Task: estimate the r2SCAN result for the lithium barium arsenide Li4Ba3As4 (Immm, #71).
Answer: rms displacement u_rms of Li along [100] at T = 298 K 0.146 Å, √⟨u_b²⟩ of Li at 298 K 0.134 Å, √⟨u_c²⟩ of Li at 298 K 0.155 Å, rms displacement u_rms of Ba along [100] at T = 298 K 0.100 Å, √⟨u_b²⟩ of Ba at 298 K 0.118 Å and √⟨u_c²⟩ of Ba at 298 K 0.101 Å

Task: estimate the r2SCAN+rVV10 result for hexagonal TaSi2 (10-10) on tetragonal AlInP2 (112) [zincblende (110)] (remark: this method failed a lab check: work of separation).
Answer: interfacial work of separation 1.83 J m⁻²

Q: What does HSE06 with spin–orbit coupling give for electrons in Ba4YSbO8 (Cmmm)?
A: The 900 K Seebeck coefficient when doped to 1e+18 carriers per cubic centimeter is -568 μV K⁻¹, the 900 K Seebeck coefficient when doped to 1e+19 carriers per cubic centimeter is -371 μV K⁻¹, the 900 K Seebeck coefficient when doped to 1e+20 carriers per cubic centimeter is -187 μV K⁻¹ and the 900 K Seebeck coefficient when doped to 1e+21 carriers per cubic centimeter is -68 μV K⁻¹.

Task: estimate the r2SCAN result for amorphous Hf68Si21La11 oxide (remark: a learned potential made the glass).
Answer: ε(0) 17.068

Task: estimate the r2SCAN result for BaGe6N8 (Imm2).
Answer: valence-band Fröhlich constant 3.00, polaron binding energy E_p (holes) 147 meV, polaronic hole mass 3.5 m_0 and effective longitudinal optical phonon frequency 47 meV

Task: estimate the r2SCAN result for iron digermanide (FeGe2) (I4/mcm, #140).
Answer: bulk modulus 117 GPa

Q: What does r2SCAN give for the (110) surface of SrCu2O4 (I41/a) (ending in half a plane of Sr over O, from the bulk band edges)?
A: The VBM depth below vacuum is 5.5 eV.

Task: estimate the r2SCAN with HSE06 band edges result for Li substituting for Ca in Ca5(BO3)3F (Cm, #8) (4b (0.23 0.18 0.64), allowed μ_i giving the lowest defect E_form) (remark: further charges may be stable).
Answer: formation energy E_f of the defect with charge 0 for a Fermi level at the top of the valence band 0.93 eV and formation energy E_f of the defect with charge -1 for a Fermi level at the top of the valence band 2.65 eV

Q: What does r2SCAN give for ordered ZnSe0.5S0.5 (R3m, #160)?
A: The shear modulus μ is 32.6 GPa, the elastic modulus (E) is 84.9 GPa, the Poisson's ratio is 0.30, the volumetric mass density is 4.75 g/cm3, the bulk modulus under hydrostatic loading is 71.1 GPa and the elastic anisotropy index Aᵁ is 0.85.

Task: estimate the vdW-DF result for the titanium zinc nitride Ti2ZnN (P63/mmc, #194) (strained +3.38% in shear between [0001] and [11-20]).
Answer: average DOS within approximately ±0.2 eV of the Fermi level 0.595 states/eV per atom, energy relative to the unstrained structure 4.212 meV per atom and stress in shear 2.862 GPa

Q: What does r2SCAN give for La2SmO3I3 (Cmme, #67)?
A: The bulk modulus is 24 GPa.

Task: estimate the r2SCAN result for ordered AlAs0.2Sb0.8 (I-4, #82) (at p = 0.5 GPa) (remark: without LO-TO splitting).
Answer: highest phonon wavenumber at q = 0 (without LO–TO splitting) 333 cm-1

Task: estimate the r2SCAN shifted to the HSE06 gap result for CsTl2GaF6 (R-3m).
Answer: photon energy at which the direct absorption coefficient reaches 1 μm⁻¹ 5.79 eV, calculated absorption edge offset above E_g 0.03 eV, photon energy at which the direct absorption coefficient reaches 10 μm⁻¹ 5.92 eV, coefficient of direct absorption for 589 nm light 0.00 per μm and maximum theoretical PV efficiency for a 0.5-micrometer-thick absorber (direct absorption only) 0.0 %

Task: estimate the r2SCAN+rVV10 result for cubic HoRh (100) on monoclinic Ag2SiS3 (001) (remark: this method failed a lab check: work of separation).
Answer: interfacial work of separation 2.08 J m⁻²

Q: What does r2SCAN give for La2OS2 (Cmc21, #36)?
A: The m*_DOS (electrons) is 0.70 m_0, the N_C (300 K) is 1.5e+19 per cm³, the energy difference between the first and second conduction bands is 0.76 eV, the hole effective mass m_h* is 2.3 m_0, the DOS effective mass m*_DOS (holes) is 6.8 m_0 and the N_V (300 K) is 4.5e+20 per cm³.

Task: estimate the r2SCAN result for tricopper silicide (Cu3Si) (Cmmm, #65).
Answer: unscreened plasma frequency 7.9 eV, ⟨v_F²⟩^(1/2) 1.01 ×10⁶ m/s, total density of states at E_F (spin up + spin down) 0.27 per eV per atom, electron-phonon coupling strength 0.35, transport electron-phonon coupling constant 0.38 and energy below which phonons contribute 50% of the transport coupling constant λ_tr 19 meV